Computed values

compound & symmetry & functional & cell volume (20 atoms) [Å³] & volume per atom [Å³] \\
\hline
RbNaLi3Br5 & P21 & r2SCAN meta-GGA & 609.2 & 30.46 \\